{"formula": "monoclinic BaSrTeBr2", "sg": "P2/m", "xc": "r²SCAN+D3(BJ)", "volume of the unit cell (10 atoms) [Å³]": 393.8}
{"formula": "orthorhombic NiAl", "sg": "Pmmn", "xc": "r²SCAN", "conventional cell volume [Å³]": 48.81, "number of formula units Z": 2}
{"formula": "hexagonal LaCdTl", "sg": "P63/mmc", "xc": "r²SCAN", "unit cell volume [Å³]": 169.9, "number of atoms in the cell": 6, "volume per atom [Å³]": 28.32}
{"formula": "trigonal MgCo2N2", "sg": "P-3m1", "xc": "r²SCAN", "volume of the unit cell (Z = 1) [Å³]": 45.50}
{"formula": "cubic Ca3MgO4", "sg": "Pm-3m", "xc": "PBEsol", "unit cell volume (Z = 1) [Å³]": 101.4}
{"formula": "Mg2ZnP2", "sg": "Ibam", "xc": "PBEsol", "unit cell volume (20 atoms) [Å³]": 356.5}
{"formula": "hexagonal Nd3TaO4Cl6", "sg": "P63/m", "xc": "r²SCAN+rVV10", "unit-cell volume [Å³]": 548.0, "number of formula units Z": 2}
{"formula": "trigonal AuAg2Sn", "sg": "P3m1", "xc": "PBE", "cell volume V [Å³]": 80.46, "number of atoms in the cell": 4}
{"formula": "cubic Na4Br3Cl", "sg": "Pm-3m", "xc": "r²SCAN+rVV10", "unit cell volume [Å³]": 197.5, "number of formula units Z": 1, "volume per atom [Å³]": 24.69}
{"formula": "triclinic C13H10O5", "sg": "P-1", "xc": "r²SCAN+rVV10", "unit cell volume [Å³]": 535.4, "number of formula units Z": 2}
{"formula": "monoclinic CuZnAlCrSe4", "sg": "C2", "xc": "r²SCAN+rVV10", "unit cell volume (Z = 2) [Å³]": 356.0, "volume per atom [Å³]": 22.25}
{"formula": "orthorhombic BaI2", "sg": "Pnma", "xc": "LDA", "volume of the conventional unit cell [Å³]": 466.9, "number of formula units Z": 4, "volume per atom [Å³]": 38.91}
{"formula": "monoclinic La2Zn2AlGa", "sg": "Cm", "xc": "r²SCAN+SOC", "cell volume (12 atoms) [Å³]": 272.7}
{"formula": "monoclinic AgAlGeO4", "sg": "C2", "xc": "PBEsol", "cell volume V (Z = 6) [Å³]": 594.7, "volume per atom [Å³]": 14.16}
{"formula": "cubic CdPtSn", "sg": "F-43m", "xc": "r²SCAN+rVV10", "unit-cell volume (12 atoms) [Å³]": 257.8, "volume per atom [Å³]": 21.49}
{"formula": "tetragonal Ti3Ni2Zn", "sg": "P4/mmm", "xc": "r²SCAN", "unit cell volume [Å³]": 83.96, "number of formula units Z": 1, "volume per atom [Å³]": 13.99}